Computed values

At the PBEsol+DMFT at 600 K with a fixed double counting level, triclinic Co-Sn compound Co₂Sn₁₃ (space group P1̄) shows a magnetic-ion share of the DMFT DOS at the gap edge where that share is smaller (0 if gapless or if a wide band sets the gap) of 0.00 %.

According to r²SCAN+U, orthorhombic Na₃SrEu₂Sb₂As (space group Amm2) has an asymptotic Curie temperature of -17 K.